Calculated properties

Formula; Space group; Functional; Result
Ag2LiRbTe2; C2/m; r2SCAN+rVV10; "unit cell volume 672.0 Å³; number of formula units Z 4; volume per atom 28.00 Å³"
In2Cu2NiAuTi2; P-4m2; optPBE-vdW; "cell volume 128.5 Å³; number of atoms in the cell 8; volume per atom 16.06 Å³"
Mo2YLaN6; Pm; PBEsol; unit cell volume (Z = 1) 158.3 Å³
Pd4Ba2PSi3; P4mm; PBE; unit-cell volume (10 atoms) 201.7 Å³
Os2Ti5; R-3m; r2SCAN; unit-cell volume (hexagonal axes, Z = 3) 325.3 Å³
HfSiCN; R3m; PET-OMat-S (machine-learned potential); volume of the unit cell (hexagonal axes, Z = 3) 123.0 Å³
InAgZrMg; Pmmm; r2SCAN; cell volume V (Z = 1) 82.24 Å³
L12-ordered Au3Ag; -; MACE-MPA-0 (machine-learned potential); "unit cell volume 72.08 Å³; number of atoms in the cell 4; volume per atom 18.02 Å³"